{"formula": "cubic CdF2", "experiment": "Poisson's ratio 0.358 (fluorite, 295 K, Hill average of single-crystal constants, ultrasonic pulse), longitudinal speed of sound 4.838 km/s (fluorite, 295 K, Hill average of single-crystal constants, ultrasonic pulse), transverse speed of sound 2.26 km/s (fluorite, 295 K, Hill average of single-crystal constants, ultrasonic pulse), Debye temperature 321.9 K (fluorite, 295 K, from elastic constants, Hill average of single-crystal constants, ultrasonic pulse)", "xc": "DFT-PBEsol", "Poisson's ratio from the Hill-averaged bulk and shear moduli": 0.368, "longitudinal wave velocity of the polycrystalline aggregate [km s⁻¹]": 4.857, "polycrystalline transverse sound velocity [km s⁻¹]": 2.217, "θD^el [K]": 315.9}
{"formula": "CsKClI", "sg": "R3m", "case": "+1.12% shear strain between [1-100] and [0001]", "xc": "DFT-PBE", "static εr": 6.3}